DFT results

According to r2SCAN+rVV10, the (110) surface of cubic antiperovskite Ca3GeO (Pm-3m) has an E_surf of 1.0 J m-2.